Calculations on BaSbF5 in No. 57 with HSE06 yield a calculated least direct gap of 6.22 eV, a calculated band gap with spin-orbit coupling of 6.10 eV and a calculated least direct gap with spin-orbit coupling of 6.18 eV.

With r²SCAN, we obtain for Co5ZnAl2B2 in P4/mbm a mean Bader charge (Co) of -0.60 e, a mean Bader charge (Zn) of 0.06 e, a mean Bader charge (Al) of 2.06 e and a mean Bader charge (B) of -0.59 e.

Calculations on CoNbO4 in No. 12 with r²SCAN+U yield a rms displacement at 298 K (Co, a) of 0.053 Å, a rms displacement at 298 K (Co, b) of 0.054 Å, a rms displacement at 298 K (Co, c) of 0.050 Å, a rms displacement at 298 K (Nb, a) of 0.052 Å, a rms displacement at 298 K (Nb, b) of 0.055 Å and a rms displacement at 298 K (Nb, c) of 0.051 Å.

With r²SCAN+rVV10, we obtain for NaLi11P4 in P3m1 a mean linear thermal expansion at 300 K in the full quasi-harmonic approximation by r2SCAN of 27.1 10⁻⁶/K, a share of the positive part of the expansion at 300 K that modes with a negative Grüneisen parameter cancel, by r2SCAN of 0.00 % and a product of Young's modulus and the square of r2SCAN's mean linear expansion at 300 K with dispersion forces of 46.7 J/(m³ K²).

Calculations on Sn(BF4)2 (tin(II) tetrafluoroborate) in No. 12 with r²SCAN+rVV10 yield a mean Bader charge (Sn) of 1.76 e, a mean Bader charge (B) of 2.52 e and a mean Bader charge (F) of -0.85 e.

Calculations on a Cl dopant on an O site in BeSeO3·H2O in No. 19 (Wyck. 4a, frac. coords. 0.23 0.42 0.14) with r²SCAN with HSE06 band edges yield a transition level above valence band (+1/-1) of 3.59 eV and a transition level below conduction band (+1/-1) of 2.99 eV.

With GGA-PBEsol, we obtain for VNb3 in No. 225 a volume of 16 Å³ per atom.

With r²SCAN, we obtain for VMoB in Pnma an absorption of a small sphere in water (400 to 700 nm) of 10 μm²/μm³ and an absorption of a small sphere in water (700 to 1350 nm) of 3.7 μm²/μm³.

With r²SCAN+rVV10 and r²SCAN, we obtain for La5InSe8 in No. 82 a largest longitudinal e of 0.45 C/m², a largest longitudinal d of 8.8 pC/N, a largest shear d of 16.8 pC/N, a size of hydrostatic d of 0.0 pC/N, a largest longitudinal g of 38.7 mV m/N and a largest thickness coupling k2 of 0.9 %.

Calculations on Sr9In4N in I4/m with r²SCAN yield a volume of 36 Å³ per atom.

Calculations on MgCo8 in No. 139 with r²SCAN yield a log moment slope with log volume of 0.39 and a hydrostatic bulk modulus of 175 GPa.

Calculations on Ni2SbSe2 in P63/mmc with HSE06 yield a calculated band gap of 0.0 eV.